First-principles data

r²SCAN gives Ga3Pd4NiLa2 (P-4m2, no. 115) a plasma energy ħω_p of 4.14 eV, a Fermi velocity v_F (rms) of 4.27 ×10⁵ m/s, a product of electrical resistivity ρ and carrier mean free path λ of 12.7 ×10⁻¹⁶ Ω m², a minimum plasma frequency of 2.87 eV, an ω_p,max of 4.65 eV and an electrical resistivity times electron mean free path (ρ·λ) for transport along the best axis of 10.1 ×10⁻¹⁶ Ω m².

r²SCAN predicts that Au3Cu2Pd3 (Pmmm, no. 47) has a plasma energy ħω_p of 6.11 eV, a Fermi velocity v_F (rms) of 7.79 ×10⁵ m/s, a product of electrical resistivity ρ and carrier mean free path λ of 11.0 ×10⁻¹⁶ Ω m², a minimum plasma frequency of 5.87 eV, an ω_p,max of 6.40 eV and an electrical resistivity times electron mean free path (ρ·λ) for transport along the best axis of 10.4 ×10⁻¹⁶ Ω m².

r²SCAN gives AgTi2N (Cmcm, no. 63) a plasma energy ħω_p of 2.67 eV, a Fermi velocity v_F (rms) of 2.96 ×10⁵ m/s, a product of electrical resistivity ρ and carrier mean free path λ of 22.2 ×10⁻¹⁶ Ω m², a minimum plasma frequency of 1.85 eV, an ω_p,max of 3.29 eV and an electrical resistivity times electron mean free path (ρ·λ) for transport along the best axis of 14.9 ×10⁻¹⁶ Ω m².

r²SCAN gives NbV2Ir (Ama2) a plasma energy ħω_p of 3.89 eV, a Fermi velocity v_F (rms) of 4.14 ×10⁵ m/s, a product of electrical resistivity ρ and carrier mean free path λ of 14.0 ×10⁻¹⁶ Ω m², a minimum plasma frequency of 3.83 eV, an ω_p,max of 3.93 eV and an electrical resistivity times electron mean free path (ρ·λ) for transport along the best axis of 13.8 ×10⁻¹⁶ Ω m².

r²SCAN gives FeCo2 (Cmmm) a plasma energy ħω_p of 7.10 eV, a Fermi velocity v_F (rms) of 5.65 ×10⁵ m/s, a product of electrical resistivity ρ and carrier mean free path λ of 7.25 ×10⁻¹⁶ Ω m², a minimum plasma frequency of 6.81 eV, an ω_p,max of 7.32 eV and an electrical resistivity times electron mean free path (ρ·λ) for transport along the best axis of 6.41 ×10⁻¹⁶ Ω m².

r²SCAN predicts that Al4AuCo3 (P4/mmm, no. 123) has a plasma energy ħω_p of 5.60 eV, a Fermi velocity v_F (rms) of 8.13 ×10⁵ m/s, a product of electrical resistivity ρ and carrier mean free path λ of 13.4 ×10⁻¹⁶ Ω m², a minimum plasma frequency of 5.39 eV, an ω_p,max of 5.70 eV and an electrical resistivity times electron mean free path (ρ·λ) for transport along the best axis of 12.9 ×10⁻¹⁶ Ω m².

r²SCAN gives TmAgSn (P-62m) a plasma energy ħω_p of 1.73 eV, a Fermi velocity v_F (rms) of 4.52 ×10⁵ m/s, a product of electrical resistivity ρ and carrier mean free path λ of 75.9 ×10⁻¹⁶ Ω m², a minimum plasma frequency of 1.42 eV, an ω_p,max of 2.23 eV and an electrical resistivity times electron mean free path (ρ·λ) for transport along the best axis of 49.2 ×10⁻¹⁶ Ω m².

r2SCAN+rVV10 gives MnSr2SbSe5 (Cmc21, no. 36) a plasma energy ħω_p of 1.26 eV, a Fermi velocity v_F (rms) of 2.08 ×10⁵ m/s, a product of electrical resistivity ρ and carrier mean free path λ of 69.0 ×10⁻¹⁶ Ω m², a minimum plasma frequency of 0.64 eV, an ω_p,max of 1.67 eV and an electrical resistivity times electron mean free path (ρ·λ) for transport along the best axis of 40.0 ×10⁻¹⁶ Ω m².

r²SCAN gives vanadium aluminum carbide MAX phase (P63/mmc, no. 194) a plasma energy ħω_p of 4.07 eV, a Fermi velocity v_F (rms) of 3.46 ×10⁵ m/s, a product of electrical resistivity ρ and carrier mean free path λ of 11.7 ×10⁻¹⁶ Ω m², a minimum plasma frequency of 2.18 eV, an ω_p,max of 4.74 eV and an electrical resistivity times electron mean free path (ρ·λ) for transport along the best axis of 8.85 ×10⁻¹⁶ Ω m².

r²SCAN gives MnMoNb4 (P4/mmm, no. 123) a plasma energy ħω_p of 6.25 eV, a Fermi velocity v_F (rms) of 6.47 ×10⁵ m/s, a product of electrical resistivity ρ and carrier mean free path λ of 8.61 ×10⁻¹⁶ Ω m², a minimum plasma frequency of 4.60 eV, an ω_p,max of 6.93 eV and an electrical resistivity times electron mean free path (ρ·λ) for transport along the best axis of 6.99 ×10⁻¹⁶ Ω m².

r²SCAN gives Sn4AgCa5 (P4/mmm, no. 123) a plasma energy ħω_p of 5.30 eV, a Fermi velocity v_F (rms) of 8.94 ×10⁵ m/s, a product of electrical resistivity ρ and carrier mean free path λ of 17.0 ×10⁻¹⁶ Ω m², a minimum plasma frequency of 1.92 eV, an ω_p,max of 6.34 eV and an electrical resistivity times electron mean free path (ρ·λ) for transport along the best axis of 12.2 ×10⁻¹⁶ Ω m².

r²SCAN gives Mn4MoTa5 (P4/mmm, no. 123) a plasma energy ħω_p of 4.29 eV, a Fermi velocity v_F (rms) of 4.19 ×10⁵ m/s, a product of electrical resistivity ρ and carrier mean free path λ of 14.1 ×10⁻¹⁶ Ω m², a minimum plasma frequency of 3.52 eV, an ω_p,max of 4.63 eV and an electrical resistivity times electron mean free path (ρ·λ) for transport along the best axis of 12.0 ×10⁻¹⁶ Ω m².